First-principles data

La3IrIn3Sn2 (P-62m) / r²SCAN / colour CIELAB (L*) 76 / colour CIELAB (a*) 0.00 / colour CIELAB (b*) -2 / colour CIELAB (C*) 2
Al2NP (P3m1), ε_biax = +1.6% in the (11-20) plane / PET-OMat-S (machine-learned potential) / lowest optical phonon at the zone centre (negative if imaginary) 154.0 cm⁻¹
Hf2ZnIn, (110) film, about 8 Å thick / v2-sregTM / density of states within about 0.2 eV of the Fermi level 0.937 states/eV per atom
WTe2 (R3m) / r2SCAN+rVV10 / energy of formation -0.1 eV per atom [measured: WTe2 (Pmn21): formation enthalpy = -38 kJ/mol, or -0.131 eV/atom (single crystal, 298.15 K, fluorine combustion calorimetry)]
ZnCr2(SeO3)4 (Pc) / r2SCAN+U / electrons per atom (filled shells, Zn 3d) 9.9 / band centre from the valence band top (filled shells, Zn 3d) -5.40 eV / electrons per atom (filled shells, Cr 3d) 4.0 / band centre from the valence band top (filled shells, Cr 3d) -2.37 eV / electrons per atom (filled shells, Se 4p) 2.1 / band centre from the valence band top (filled shells, Se 4p) -5.56 eV
orthorhombic YF3, tantalum diffusing interstitially, q=+5 / HSE (remark: The lowest form's or the saddle's largest moves, in the smaller cell and then in HSE06, add up to over 0.8 Å, so HSE06's value is less sure) / migration barrier (along [0 1 0]) 1.58 eV
La2NiGe3 (Fmmm) / r²SCAN / resistivity times mean free path along worst axis 30.8 ×10⁻¹⁶ Ω m²
PdPtBi2 (P-3m1) / r²SCAN / width of hyperbolic range 0.00 eV / mean interband ε2 from 800 to 2500 nm 40
Tl2SnTeSe (P2_1/m) / r2SCAN+rVV10 / colour CIELAB (L*) 74 / colour CIELAB (a*) -1 / colour CIELAB (b*) -2 / colour CIELAB (C*) 2
SrSnSi3O9 (P-6c2) / r²SCAN (remark: signs depend on the cell's orientation) / ions' part of the Pockels coefficient (r22) -0.55 pm/V
ScZrP (P-62m) / r²SCAN / elastic constant (C11) 233 GPa / elastic constant (C12) 66.3 GPa / elastic constant (C13) 82.8 GPa / elastic constant (C33) 218 GPa / elastic constant (C44) 104 GPa
Cs3MoBr7 (Cm) / r2SCAN+U+rVV10 / computed least direct gap 0.82 eV
Y3Sc (P-6m2) / r²SCAN / mean Bader basin volume (Y) 31.3 Å³ / mean Bader basin volume (Sc) 26.2 Å³
Y7Pd2Te2 (Imm2) / r²SCAN / states at Fermi level with spin-orbit coupling 0.73 per eV per atom
RhPtAl2 (Fm-3m), wavelength: 633, thickness: 10 / GGA-PBEsol / least plasma energy over polarisations 6.50 eV / ratio of the second-greatest to the greatest of the three principal plasma energies 1 / reflectance at 633 nm 48 % / plasmonic quality −ε1/ε2 at 633 nm 0.34 / lightness L* 67 / redness a* 12
Sr2InTaO6 (I4/m), strontium monovacancy / r2SCAN with HSE06 band edges (remark: The perfect crystal gains by a distortion that a defect or a carrier set off in another calculation, so it is probably unstable at 0 K, and these numbers are for the undistorted form) / unpaired electrons (charge +4) 0.00 / unpaired electrons (charge +3) 1 / unpaired electrons (charge +2) 0.00 / unpaired electrons (charge -1) 1 / unpaired electrons (charge -2) 0.00